DFT results

trigonal Sm2O2Se (P-3m1, No. 164) by r2SCAN → Cv (T = 50 K) 26.5 J/(mol K), Cv (T = 100 K) 60.5 J/(mol K), Cv (T = 200 K) 95.0 J/(mol K), Cv (T = 298 K) 109.0 J/(mol K), Cv (T = 600 K) 120.5 J/(mol K), Cv (T = 1000 K) 123.0 J/(mol K)
cubic VMnFeGa (P-43m, No. 215) by PBEsol+DMFT → Sommerfeld coefficient γ 31.596 mJ/(mol K²)
cubic In2Cr3O12 (Ia-3d, No. 230) by r2SCAN, harmonic → ω_upper/ω_lower of the lowest phonon gap (r2SCAN, 1 if none) 1.12, zero-point energy (ZPE) calculated with r2SCAN 76.9 meV/atom, r2SCAN phonon entropy Sph(298 K) 343 J/(mol K)
hexagonal Co6BSi2 (P-62m, No. 189) by PBEsol+DMFT → Sommerfeld coefficient γ 56.637 mJ/(mol K²)
rhombohedral Zr2AlN (R-3m, No. 166) by r2SCAN → energy above hull (E_hull) 112 meV/atom, atomization energy per atom 6.09 eV atom⁻¹, density of states at the Fermi level 0.36 per eV per atom, Sommerfeld parameter γ from the bare DOS at EF 3.36 mJ/(mol K²), theoretical density 5.65 g/cm3
orthorhombic Fe3Co5Pt (Imm2, No. 44) by PBEsol+DMFT → Sommerfeld coefficient γ 122.13 mJ/(mol K²)
orthorhombic ScNb3Ru4 (Pmmm, No. 47) by r2SCAN → energy above hull (E_hull) 52 meV/atom, atomization energy per atom 6.46 eV atom⁻¹, density of states at the Fermi level 0.84 per eV per atom, Sommerfeld parameter γ from the bare DOS at EF 15.76 mJ/(mol K²), theoretical density 9.53 g/cm3
hexagonal Rh3Sn (P6_3/mmc, No. 194) by PBEsol+DMFT → Sommerfeld coefficient γ 9.448 mJ/(mol K²)
rhombohedral PaOBrCl (R3m, No. 160) by r2SCAN+rVV10 → energy above hull (E_hull) 14 meV/atom, atomization energy per atom 5.84 eV atom⁻¹, density of states at the Fermi level 0.07 per eV per atom, Sommerfeld parameter γ from the bare DOS at EF 0.60 mJ/(mol K²), theoretical density 6.66 g/cm3, formation energy per atom including spin-orbit coupling -2.722 eV atom⁻¹
tetragonal Y2Ni4CuAs3 (P-4m2, No. 115) by r2SCAN → energy above hull (E_hull) 34 meV/atom, atomization energy per atom 4.72 eV atom⁻¹, density of states at the Fermi level 0.49 per eV per atom, Sommerfeld parameter γ from the bare DOS at EF 11.5 mJ/(mol K²), theoretical density 7.58 g/cm3
trigonal Co2Sn3 (P-3m1, No. 164) by PBEsol+DMFT → Sommerfeld coefficient γ 7.595 mJ/(mol K²)
triclinic Mg2(SO3)(SO4) (P-1, No. 2) by r2SCAN → S_vib at 50 K 15 J/(mol K), S_vib at 100 K 51 J/(mol K), S_vib at 200 K 124 J/(mol K), S_vib at 298 K 188 J/(mol K), S_vib at 600 K 337 J/(mol K), S_vib at 1000 K 464 J/(mol K)
rhombohedral ZnMnTeSe (R3m, No. 160) by r2SCAN+rVV10 → Cv (T = 50 K) 38.4 J/(mol K), Cv (T = 100 K) 70.4 J/(mol K), Cv (T = 200 K) 90.4 J/(mol K), Cv (T = 298 K) 95.2 J/(mol K), Cv (T = 600 K) 98.8 J/(mol K), Cv (T = 1000 K) 99.2 J/(mol K)
BaPdNiGa (R3m), (11-20) surface, 4.3 Å film by PBEsol+DMFT → Sommerfeld coefficient γ 13.408 mJ/(mol K²)
cubic MgNbRuIr (F-43m, No. 216) by PET-OMAD-S (machine-learned potential) → min. optical phonon freq. at Γ (imag. as negative) 182.2 cm⁻¹, linear CTE α_avg (300 K) 7.391 ×10⁻⁶ K⁻¹, mean Gruneisen parameter ⟨γ⟩ (300 K) 1.851, molar heat capacity at constant pressure and 300 K 92.24 J/(mol K), 298.15 K entropy 113.32 J/(mol K)
Ni14IrPt (Amm2) by r2SCAN → energy above hull (E_hull) 43 meV/atom, atomization energy per atom 4.85 eV atom⁻¹, density of states at the Fermi level 1.05 per eV per atom, Sommerfeld parameter γ from the bare DOS at EF 39.5 mJ/(mol K²), theoretical density 11.15 g/cm3, formation energy per atom including spin-orbit coupling 0.016 eV atom⁻¹
NbCo3NiAg (R3m) by PBEsol+DMFT → Sommerfeld coefficient γ 34.902 mJ/(mol K²)
cubic antiperovskite Mg3NSb by PBEsol → linear CTE α_avg (300 K) 13.77 ×10⁻⁶ K⁻¹, mean Gruneisen parameter ⟨γ⟩ (300 K) 1.574, molar heat capacity at constant pressure and 300 K 110.50 J/(mol K), 298.15 K entropy 124.80 J/(mol K)
cubic SrPd3O4 (Pm-3n, No. 223), element: Sr by harmonic phonons in HSE06 (as a correction to r2SCAN's) → high-to-low edge ratio of the lowest-lying vibrational band gap with the HSE06 hybrid functional (1 for a gapless spectrum) 1.22, HSE06 zero-point energy 60.7 meV/atom, phonon entropy at 298 K calculated with the HSE06 hybrid functional 163.2 J/(mol K), CV (298 K, harmonic, HSE06) 158.4 J/(mol K), Sr phonon band center from HSE06 169 cm⁻¹, ⟨F⟩_Sr (HSE06) 165 N/m
monoclinic CaZrSe3 (calcium zirconium selenide) (P2/m, No. 10) by PET-MAD, harmonic, at constant volume, on a structure that the potential relaxed and DFT didn't → MLIP harmonic CV(298 K) 119.0 J/(mol K)
tetragonal V2Mo (I4/mmm, No. 139) by r2SCAN → energy above hull (E_hull) 12 meV/atom, atomization energy per atom 5.08 eV atom⁻¹, density of states at the Fermi level 1.21 per eV per atom, Sommerfeld parameter γ from the bare DOS at EF 8.58 mJ/(mol K²), theoretical density 7.85 g/cm3
trigonal BiZrIrO6 (P-31c, No. 163) by r2SCAN → energy above hull (E_hull) 114 meV/atom, atomization energy per atom 5.40 eV atom⁻¹, density of states at the Fermi level 0.27 per eV per atom, Sommerfeld parameter γ from the bare DOS at EF 5.67 mJ/(mol K²), theoretical density 8.03 g/cm3, formation energy per atom including spin-orbit coupling -1.790 eV atom⁻¹
monoclinic MgAu3In5 (C2/c, No. 15) by r2SCAN → energy above hull (E_hull) 0.0 meV/atom, atomization energy per atom 3.03 eV atom⁻¹, density of states at the Fermi level 0.33 per eV per atom, Sommerfeld parameter γ from the bare DOS at EF 7.02 mJ/(mol K²), theoretical density 9.49 g/cm3, formation energy per atom including spin-orbit coupling -0.391 eV atom⁻¹
orthorhombic LaO(O2) (Cmcm, No. 63) by r2SCAN → S_vib at 100 K 26.8 J/(mol K), S_vib at 200 K 65.2 J/(mol K), S_vib at 298 K 95.6 J/(mol K), S_vib at 600 K 156.8 J/(mol K), S_vib at 1000 K 205.6 J/(mol K)